Computed values

r²SCAN run on Rb2BaTa2O7 (I4/mmm) finished: unit cell volume = 369.6 Å³, number of atoms in the cell = 24
r²SCAN run on tetragonal cesium copper sulfide (Cs2Cu6S5) (I4/mmm, tetragonal) finished: unit cell volume (Z = 2) = 518.2 Å³
r²SCAN run on tetragonal La-Mg compound LaMg12 (I4/mmm, tetragonal) finished: unit cell volume = 625.8 Å³, number of atoms in the cell = 26
LDA run on cubic BaIrO3 (barium iridium trioxide) (Pm-3m, cubic) finished: unit cell volume (Z = 1) = 62.15 Å³
vdW-DF2 run on HfSeBr2 (R3m) finished: volume of the unit cell (hexagonal axes, Z = 3) = 399.0 Å³
r2SCAN+rVV10 run on monoclinic Br3CTh2 (C2/m, monoclinic) finished: unit-cell volume = 682.6 Å³, number of atoms in the cell = 24
r2SCAN+rVV10 run on rhombohedral chromium titanium fluoride (CrTiF6) (R-3, rhombohedral) finished: unit cell volume (hexagonal axes, Z = 3) = 286.6 Å³
PBEsol run on 3R β-CuCNS (R3m) finished: cell volume V (hexagonal axes) = 199.7 Å³, number of atoms in the cell = 12
r²SCAN run on triclinic Ag-Al compound AgAl5 (P-1, triclinic) finished: unit cell volume = 97.26 Å³, number of formula units Z = 1
PBEsol run on monoclinic Cu2MgSe2SiTe2 (C2, monoclinic) finished: volume of the conventional unit cell = 388.0 Å³, number of formula units Z = 2
r²SCAN run on tetragonal zirconium niobium nitride (Zr3NbN4) (P4/mmm, tetragonal) finished: conventional cell volume (Z = 1) = 93.88 Å³
PBE run on monoclinic CuGaSSe (Cc, monoclinic) finished: volume of the unit cell = 336.9 Å³, number of atoms in the cell = 16, volume per atom = 21.06 Å³
PBEsol run on SrZnF4 (Cmcm) finished: unit cell volume (Z = 4) = 340.2 Å³
PBEsol run on NaSeO4 (P-1) finished: cell volume = 172.6 Å³, number of formula units Z = 2
r²SCAN run on tetragonal B2CPt2Th (I4/mmm, tetragonal) finished: conventional cell volume = 159.8 Å³, number of atoms in the cell = 12, volume per atom = 13.32 Å³
r2SCAN+U run on cubic indium vanadium oxide (In2V2O7) (Fd-3m, cubic) finished: unit-cell volume (Z = 8) = 953.9 Å³
PET-OMat-S (machine-learned potential) run on rhombohedral SbSc2Te (R-3m, rhombohedral) finished: volume of the conventional unit cell (hexagonal axes) = 307.8 Å³, number of formula units Z = 3
r²SCAN run on Li8Sb2Te (Immm) finished: cell volume V = 422.6 Å³, number of atoms in the cell = 22, volume per atom = 19.21 Å³
r²SCAN run on monoclinic strontium cadmium molybdenum oxide (Sr2CdMoO6) (P21/c, monoclinic) finished: cell volume = 271.8 Å³, number of formula units Z = 2
r²SCAN run on monoclinic Fe-Ni compound Fe7Ni3 (C2/m, monoclinic) finished: cell volume V (20 atoms) = 230.4 Å³, volume per atom = 11.52 Å³
r2SCAN+rVV10 run on orthorhombic tungsten nickel boride (W3NiB3) (Cmcm, orthorhombic) finished: conventional cell volume (Z = 4) = 285.9 Å³
r2SCAN+D3(BJ) run on hexagonal Li-In-Sn compound Li6InSn (P-6m2, hexagonal) finished: unit cell volume = 142.1 Å³, number of formula units Z = 1
r2SCAN+rVV10 run on hexagonal yttrium ruthenium telluride (Y6RuTe2) (P-62m, hexagonal) finished: unit-cell volume (Z = 1) = 239.8 Å³
SevenNet-0 (machine-learned potential) run on L12 YPt3 (Pm-3m) finished: volume of the conventional unit cell = 70.42 Å³, number of formula units Z = 1